double perovskite lanthanum magnesium titanate by PBE0 => conventional cell volume 243.0 Å³, number of atoms in the cell 20, volume per atom 12.15 Å³
Sr2Mg2ZnCu3Si4 (Cm) by r2SCAN => unit-cell volume (Z = 2) 446.7 Å³
TbNi3GaB (P6/mmm) by revTPSS => unit-cell volume 151.9 Å³, number of formula units Z 2
KSmS2 (R-3m) by r2SCAN+rVV10 => conventional cell volume (hexagonal axes, 12 atoms) 319.4 Å³, volume per atom 26.62 Å³